Crystal, Space group, System, Method, Remark, Formation energy of a close antisite pair [eV]
orthorhombic YbBi2, "Cmcm, #63", "Bi_Yb + Yb_Bi antisite pair, charge: 0", r2SCAN+rVV10, -, 2.03
monoclinic CsRh5S8, "C2/m, #12", "Cs_Rh + Rh_Cs antisite pair, charge: 0", DFT-r2SCAN, "ends as another defect, in which an exchanged atom lies far from the site that it was given", 6.07
tetragonal CdZnSe2, "P-4m2, #115", "Cd_Zn + Zn_Cd antisite pair, charge: 0", r2SCAN+rVV10, -, -0.05